Computed values

With r2SCAN meta-GGA, we obtain for substitutional Ir on the Fe site in tetragonal diiron boride (space group I4/mcm) (1 in 16) a DOS near E$_{F}$ (about ±0.4 eV) of 0.496 states/eV per atom, a spin polarisation near the Fermi level of -32.06 %, a total spin moment per cell of 34.03 Bohr magnetons and a maximum site-projected spin moment of 2.408 Bohr magnetons.
With BEEF-vdW, we obtain for In3TiSn2O6 (space group C2/m) (C2/m order with 56% unlike pairs) a DOS near E$_{F}$ (about ±0.4 eV) of 0.189 states/eV per atom.
With MGGAC, we obtain for a neutral C interstitial in LaAuAs (space group P3m1) (27-atom cell) a DOS near E$_{F}$ (about ±0.4 eV) of 0.426 states/eV per atom.
With DFT (PBEsol), we obtain for orthorhombic PdTi$_{2}$W (space group Immm) a DOS near E$_{F}$ (about ±0.4 eV) of 0.567 states/eV per atom and a maximum zone-centre vibrational frequency of the computational cell of 301.0 cm⁻¹.
With DFT (PBEsol), we obtain for monoclinic Au$_{3}$Fe$_{3}$Mn$_{2}$Pt$_{4}$ (space group P2/m) (on the lattice of Fe3Mn2Pt4Ni3) a DOS near E$_{F}$ (about ±0.4 eV) of 0.942 states/eV per atom, a spin polarisation near the Fermi level of -10.85 % and a maximum site-projected spin moment of 2.948 Bohr magnetons.
Calculations on AlB2-type zirconium diboride with vdW-DF-cx yield a DOS near E$_{F}$ (about ±0.4 eV) of 0.105 states/eV per atom.
With DFT (PBEsol), we obtain for rhombohedral Al$_{4}$In$_{3}$P$_{4}$Sb$_{3}$ (space group R3m) a DOS near E$_{F}$ (about ±0.4 eV) of 0.142 states/eV per atom.
Calculations on tetragonal BMg$_{2}$Pd$_{4}$Pt$_{2}$ (space group I4/mmm) with HSE06 hybrid DFT yield a DOS near E$_{F}$ (about ±0.4 eV) of 0.264 states/eV per atom.
Calculations on Mg2Pt9Ag (space group P4/mmm) with rev-vdW-DF2 yield a DOS near E$_{F}$ (about ±0.4 eV) of 0.763 states/eV per atom.
With DFT-LDA, we obtain for tetragonal Ge$_{4}$HfTa$_{4}$TiZr$_{2}$ (space group P4mm) (1 + 1 superlattice) a DOS near E$_{F}$ (about ±0.4 eV) of 0.551 states/eV per atom.
Calculations on tetragonal Al$_{3}$CoCuRu (space group I4/mmm) with AM05 (remark: doubtful: the average over energy may be far from the value at the Fermi level itself, and can even change the other way) yield a DOS near E$_{F}$ (about ±0.4 eV) of 0.369 states/eV per atom.
With vdW-DF3-opt2, we obtain for a neutral Pd vacancy defect (site 4 of 5) in tetragonal NbPd$_{14}$Zn (space group P4/mmm) (32-atom cell) a DOS near E$_{F}$ (about ±0.4 eV) of 0.987 states/eV per atom.
With HSE06 hybrid DFT, we obtain for HfZrMoRh (space group P4mm) a DOS near E$_{F}$ (about ±0.4 eV) of 0.629 states/eV per atom.
Calculations on monoclinic HfO$_{2}$Zr$_{3}$ (space group C2/m) with r2SCAN meta-GGA yield a DOS near E$_{F}$ (about ±0.4 eV) of 0.419 states/eV per atom, a maximum zone-centre vibrational frequency of the computational cell of 442.0 cm⁻¹ and a mixing enthalpy with respect to Pnnm Zr$_{2}$O and Pnnm Hf$_{2}$O of 1.377 meV atom⁻¹.
With DFT (PBEsol), we obtain for tetragonal AuInZr (space group P$\bar{4}$2m) a DOS near E$_{F}$ (about ±0.4 eV) of 0.605 states/eV per atom and an energy difference ΔE with respect to the F$\bar{4}$3m ordered configuration of 250.2 meV atom⁻¹.
Calculations on tetragonal C$_{4}$NbTa$_{2}$Ti (space group P4/mmm) with HSE06 hybrid DFT yield a DOS near E$_{F}$ (about ±0.4 eV) of 0.261 states/eV per atom.
With DFT (PBEsol), we obtain for Li2WF6 (space group P-31m) (P-31m order with 33% unlike pairs) (remark: doubtful: the average over energy may be far from the value at the Fermi level itself, and can even change the other way) a DOS near E$_{F}$ (about ±0.4 eV) of 0.586 states/eV per atom.
With HSE12, we obtain for BaAg3In4 (space group P4/mmm) a DOS near E$_{F}$ (about ±0.4 eV) of 0.361 states/eV per atom.
Calculations on P substituting for Po in Ba2CuPoO6 (space group Fm-3m) (1 in 4) with BLYP yield a DOS near E$_{F}$ (about ±0.4 eV) of 0.492 states/eV per atom.
Calculations on substitutional Cu on the In site in D019 InTi$_{3}$ (space group P6$_{3}$/mmc) (25% Cu) with r2SCAN meta-GGA yield a DOS near E$_{F}$ (about ±0.4 eV) of 1.266 states/eV per atom.
With rVV10, we obtain for monoclinic Pt$_{2}$S$_{4}$SeTaTe (space group Cm) a DOS near E$_{F}$ (about ±0.4 eV) of 0.305 states/eV per atom, a Voigt–Reuss–Hill shear modulus of 25.30 GPa, an E$_{Hill}$ of 63.84 GPa, a maximum zone-centre vibrational frequency of the computational cell of 364.2 cm⁻¹, a mixing enthalpy with respect to Cm TaPt$_{2}$Se$_{5}$Te and Cm TaPt$_{2}$S$_{5}$Te of -17.27 meV atom⁻¹ and a ν$_{H}$ of 0.262.
Calculations on substitutional Zr on the Ca site in tetragonal CaGe$_{3}$Rh (space group I4mm) (1 in 5) with HSE06 hybrid DFT yield a DOS near E$_{F}$ (about ±0.4 eV) of 0.254 states/eV per atom.
With rVV10, we obtain for hexagonal Sb$_{2}$Te a DOS near E$_{F}$ (about ±0.4 eV) of 0.167 states/eV per atom.
Calculations on orthorhombic Cu$_{3}$InO$_{2}$ (space group Pccm) with r2SCAN meta-GGA yield a DOS near E$_{F}$ (about ±0.4 eV) of 0.137 states/eV per atom.